DFT results

1. Nb (Im-3m): DFT (PBEsol) unit cell volume 34.97 Å³, number of atoms in the cell 2, volume per atom 17.48 Å³
2. W4Mo2C3Si3 (P3m1): PET-MAD-S 1.6 (machine-learned potential) unit cell volume (Z = 1) 150.0 Å³, volume per atom 12.50 Å³
3. Fr2RbBiH3F3 (Fmm2, no. 42): PET-MAD-S 1.6 (machine-learned potential) unit cell volume 967.9 Å³, number of formula units Z 4
4. C24H18Cl2N2PdS2 (P-1, no. 2): r2SCAN+rVV10 unit cell volume 535.6 Å³, number of atoms in the cell 49
5. RhCu2 (P-3m1, no. 164): DFT (r2SCAN) unit cell volume 37.23 Å³, number of atoms in the cell 3
6. CuAl2 (copper dialuminide) (I4/mmm, no. 139): DFT (PBEsol) unit cell volume (6 atoms) 85.67 Å³, volume per atom 14.28 Å³
7. La2(CN2)3 (R-3c, no. 167): hybrid DFT (HSE06) unit cell volume (hexagonal axes) 1276 Å³, number of formula units Z 6, volume per atom 19.34 Å³
8. Cs2P3 (Fmmm, no. 69): LAK unit cell volume 1466 Å³, number of formula units Z 8, volume per atom 36.66 Å³
9. tetragonal strontium tungstate: hybrid DFT (HSE06) unit cell volume (Z = 4) 357.6 Å³
10. PdPb3 (Pmmn, no. 59): DFT (PBEsol) unit cell volume (Z = 2) 206.2 Å³, volume per atom 25.78 Å³
11. Hf3AlC2 MAX phase: r2SCAN+rVV10 unit cell volume 181.9 Å³, number of atoms in the cell 12
12. Suzuki-type Li6MgCl8: DFT (r2SCAN) unit cell volume (Z = 4) 1082 Å³